Lu2CoNi3 [R-3m] by HSE -> volume of the unit cell (hexagonal axes) 272.6 Å³, number of atoms in the cell 18
tetragonal CeRu2As2 [I4/mmm] by GGA-PBEsol -> volume of the unit cell 175.1 Å³, number of formula units Z 2
tetragonal BaSi2 [I41/amd] by r2SCAN+rVV10 -> volume of the unit cell (Z = 4) 305.5 Å³, volume per atom 25.46 Å³
orthorhombic NbWAl6 [Cmmm] by GGA-PBEsol -> volume of the unit cell 243.6 Å³, number of atoms in the cell 16, volume per atom 15.22 Å³
TiTaC2 [P4mm] by BEEF-vdW -> volume of the unit cell (Z = 3) 129.0 Å³
tetragonal AlGa2Ge [P4/mmm] by HSE -> volume of the unit cell 71.64 Å³, number of atoms in the cell 4
rhombohedral RbBrI6 [R-3m] by GGA-PBEsol -> volume of the unit cell (hexagonal axes, 24 atoms) 1101 Å³
hexagonal HoBr2F [P63/mmc] by r2SCAN+rVV10 -> volume of the unit cell (8 atoms) 185.6 Å³
Ti2ReAl [Pmma] by r²SCAN -> volume of the unit cell 124.1 Å³, number of formula units Z 2
trigonal CdHg2SeTe2 [P3m1] by PET-MAD-S 1.6 (machine-learned potential) -> volume of the unit cell 200.8 Å³, number of formula units Z 1, volume per atom 33.47 Å³
orthorhombic Pt2Ag2MgPb [Imm2] by EAM (force field) (remark: doubtful: it relaxed to a cell whose proportions differ from the given one's by over 8%) -> volume of the unit cell 225.5 Å³, number of formula units Z 2
tetragonal CaLaPd [I4mm] by BLYP -> volume of the unit cell (6 atoms) 185.2 Å³
hexagonal SrPd2Pt3 [P6/mmm] by r²SCAN -> volume of the unit cell 111.1 Å³, number of formula units Z 1
tetragonal Sn2SbNbO6 [P4/mmm] by SevenNet-0 (machine-learned potential) -> volume of the unit cell (Z = 1) 144.8 Å³, volume per atom 14.48 Å³
monoclinic Tl2CO3 [C2/m] by HSE -> volume of the unit cell 500.6 Å³, number of atoms in the cell 24
trigonal Ta6CN2 [P312] by HSE12 -> volume of the unit cell (9 atoms) 119.7 Å³
tetragonal MnCo [P4/mmm] by r²SCAN -> volume of the unit cell 195.8 Å³, number of atoms in the cell 16
tetragonal Nb2MoWO10 [P-4m2] by MS0 -> volume of the unit cell 199.5 Å³, number of atoms in the cell 14
SnMgO2 [P4mm] by r2SCAN+D3(BJ) -> volume of the unit cell (4 atoms) 68.91 Å³
trigonal Na2ZrN2 [P-3m1] by vdW-DF3-opt2 -> volume of the unit cell 84.70 Å³, number of atoms in the cell 5
rhombohedral In2AsSb [R3m] by DFT-LDA -> volume of the unit cell (hexagonal axes) 735.6 Å³, number of formula units Z 6
austenite (Fe) by GGA-PBEsol (remark: not the ground state; doubtful) -> volume of the unit cell 40.07 Å³, number of atoms in the cell 4
NaSn2 [Fd-3m] by PBE+D3(BJ) -> volume of the unit cell 1379 Å³, number of formula units Z 16, volume per atom 28.72 Å³
cubic CsGaH4 [F-43m] by r2SCAN+D3(BJ) -> volume of the unit cell 475.8 Å³, number of atoms in the cell 24